Simulation summary

compound, space group, method, result
CdCePd, P-62m, SevenNet-0 (machine-learned potential), cell volume V (Z = 3) 208.0 Å³
ordered W0.5Mo0.5Ge2, C2/m, SevenNet-0 (machine-learned potential), cell volume V 185.6 Å³; number of atoms in the cell 12
CaPbNb2O6 (calcium lead niobium oxide), P4mm, SevenNet-l3i5 (machine-learned potential), volume of the conventional unit cell 135.4 Å³; number of atoms in the cell 10
Hf-Rh-Pt compound Hf2RhPt5, Pbam, DFT-r2SCAN, unit cell volume (Z = 2) 253.8 Å³; volume per atom 15.86 Å³
LaRhSi2 (lanthanum rhodium silicide), R-3m, DFT-r2SCAN, unit cell volume (hexagonal axes) 232.6 Å³; number of atoms in the cell 12
C8H7NS2, P21, r2SCAN+D4, volume of the unit cell 400.6 Å³; number of formula units Z 2
NaMnS2O8, P321, PBE+U, volume of the conventional unit cell 163.9 Å³; number of formula units Z 1
Ba6PtIn2O (barium platinum indium oxide), Fm-3m, DFT-r2SCAN, unit-cell volume 1541 Å³; number of formula units Z 4; volume per atom 38.52 Å³
HfPt2Ge3 (hafnium platinum germanide), Pm, HSE03, volume of the conventional unit cell 114.5 Å³; number of atoms in the cell 6
ordered Na0.8Li0.2I, R-3m, SevenNet-l3i5 (machine-learned potential), "unit cell volume (hexagonal axes, 30 atoms) 997.2 Å³; volume per atom 33.24 Å³"
CdHgS2, R3m, DFT-PBEsol, volume of the conventional unit cell (hexagonal axes) 301.9 Å³; number of formula units Z 3
ZnCd2Hg3Te6 (zinc cadmium mercury telluride), P3m1, PET-MAD-S 1.6+D3(BJ) (machine-learned potential), unit cell volume (Z = 1) 402.6 Å³
Gd-Au-In compound Gd3Au2In3, P-62m, r2SCAN+rVV10, unit cell volume 196.1 Å³; number of formula units Z 1; volume per atom 24.51 Å³
CF4, C2/c, vdW-DF-cx, volume of the unit cell (20 atoms) 254.1 Å³
CuNb3O8 (copper niobium oxide), C2/c, r2SCAN+D3(BJ), conventional cell volume (48 atoms) 549.6 Å³; volume per atom 11.45 Å³
Ca-Pd-Ag compound Ca2Pd2Ag, Immm, DFT-r2SCAN, cell volume V (Z = 2) 218.0 Å³
In3AlSb2As2, P3m1, DFT-HSE06, cell volume V 241.3 Å³; number of formula units Z 1
GaAl5N6 (gallium aluminum nitride), Amm2, PET-MAD-S 1.6 (machine-learned potential), unit cell volume 239.8 Å³; number of formula units Z 2; volume per atom 9.992 Å³
CdO, I4/m, DFT-r2SCAN, cell volume 309.1 Å³; number of atoms in the cell 16
BaCu2Al, R-3m, DFT (LDA), "conventional cell volume (hexagonal axes, Z = 3) 257.2 Å³; volume per atom 21.43 Å³"
CsAs4O6Br, P6/mmm, r2SCAN+rVV10, unit-cell volume (12 atoms) 227.8 Å³; volume per atom 18.98 Å³
Mn4FeGe3, P-31m, DFT-PBE, unit cell volume 217.0 Å³; number of formula units Z 2
BaEuAg2As2 (barium europium silver arsenide), P-3m1, r2SCAN+rVV10, unit cell volume 151.0 Å³; number of formula units Z 1
Ba-Au-Bi compound Ba2AuBi, Fm-3m, DFT-PBEsol, unit cell volume 550.4 Å³; number of atoms in the cell 16
Ti-Ir-Rh-Ga compound TiIrRhGa, I-4m2, PET-MAD-S 1.6 (machine-learned potential), cell volume V (Z = 2) 114.0 Å³; volume per atom 14.25 Å³
K4ZnHgCl8 (potassium zinc mercury chloride), Pm, DFT-PBEsol, conventional cell volume (14 atoms) 413.0 Å³
Ti-Ta-Nb-Ru compound TiTaNbRu3, P3m1, r2SCAN+SOC, unit cell volume (6 atoms) 91.90 Å³
Ru2HfSi (ruthenium hafnium silicide), P4/mmm, DFT-PBEsol, volume of the conventional unit cell (4 atoms) 57.23 Å³
FeSbO4, P2/c, DFT-HSE06, cell volume V (Z = 2) 130.2 Å³; volume per atom 10.85 Å³
Th3CoCd3, Fd-3m, DFT-r2SCAN, unit-cell volume 2847 Å³; number of formula units Z 16; volume per atom 25.42 Å³
Bi, P63/mmc, DFT-r2SCAN, unit cell volume 62.30 Å³; number of atoms in the cell 2
fergusonite LaNbO4, C2/c, DFT-r2SCAN, unit cell volume 335.8 Å³; number of atoms in the cell 24